Calculated properties

When monoclinic Pd8SiAs2 (#12) is calculated with DFT (r2SCAN), the C11 is 200 GPa, the C12 is 135 GPa, the C13 is 128 GPa, the C22 is 229 GPa, the C23 is 161 GPa and the C33 is 208 GPa. When tetragonal Mg3Rh4Si (#139) is calculated with DFT (r2SCAN), the C11 is 281 GPa, the C12 is 106 GPa, the C13 is 98.9 GPa, the C33 is 249 GPa, the C44 is 82.4 GPa and the C66 is 91.3 GPa. We ran DFT (r2SCAN) on NiCr5S8 (P-1) and found that its C44 is 54.9 GPa, its C55 is 50.2 GPa, its C66 is 51.2 GPa, its C14 is 4.3 GPa, its C15 is 5.0 GPa and its C16 is 5.5 GPa. We ran DFT (r2SCAN) on orthorhombic Zr5Bi (#65) and found that its C44 is 46.3 GPa, its C55 is 79.3 GPa and its C66 is 39.4 GPa. When LaYRh2 (Amm2) is calculated with DFT (r2SCAN), the C44 is 23.8 GPa, the C55 is 44.2 GPa and the C66 is 26.9 GPa. We ran DFT (r2SCAN) on tetragonal MgZnSi2As4 (#82) and found that its C11 is 110 GPa, its C12 is 49.5 GPa, its C13 is 55.4 GPa, its C33 is 99.0 GPa, its C44 is 52.5 GPa and its C66 is 47.3 GPa. We ran DFT (r2SCAN) on Cr3Si-type Mo3Os and found that its C11 is 537 GPa, its C12 is 190 GPa and its C44 is 104 GPa. We ran DFT (r2SCAN) on tetragonal BaSnN2 (#122) and found that its C11 is 196 GPa, its C12 is 64.0 GPa, its C13 is 67.6 GPa, its C33 is 82.2 GPa, its C44 is 45.2 GPa and its C66 is 16.5 GPa. We ran DFT (r2SCAN) on monoclinic Mg3Co2Ga7 (#15) and found that its C44 is 56.6 GPa, its C55 is 53.3 GPa, its C66 is 34.8 GPa, its C15 is 15.6 GPa, its C25 is -6.0 GPa and its C35 is 0.4 GPa. We ran DFT (r2SCAN) on hexagonal Sc3RhPtGa3Ge (#174) and found that its C11 is 190 GPa, its C12 is 76.0 GPa, its C13 is 103 GPa, its C33 is 152 GPa and its C44 is 74.1 GPa. When HfGe (Pnma) is calculated with DFT (r2SCAN), the C44 is 44.1 GPa, the C55 is 76.4 GPa and the C66 is 129 GPa. When CaMg5Pd2 (Immm) is calculated with DFT (r2SCAN), the C11 is 61.0 GPa, the C12 is 37.1 GPa, the C13 is 41.7 GPa, the C22 is 93.6 GPa, the C23 is 33.1 GPa and the C33 is 63.7 GPa. We ran DFT (r2SCAN) on tetragonal BeZnSi2P4 (#82) and found that its C16 is 0.8 GPa. When triclinic C3BiH9 (#2) is calculated with r2SCAN+rVV10, the C44 is 5.9 GPa, the C55 is 4.0 GPa, the C66 is 4.0 GPa, the C14 is -0.7 GPa, the C15 is 0.3 GPa and the C16 is -0.1 GPa. We ran r2SCAN+rVV10 on monoclinic C4H12N14O2 (#14) and found that its C46 is -0.9 GPa. When orthorhombic Ca3MgIr3 (#63) is calculated with DFT (r2SCAN), the C11 is 129 GPa, the C12 is 41.0 GPa, the C13 is 49.4 GPa, the C22 is 108 GPa, the C23 is 63.5 GPa and the C33 is 137 GPa.